First-principles data

compound	symmetry	theory	volume of the unit cell (4 atoms) [Å³]
LuPd3	Pm-3m	optB86b-vdW	66.32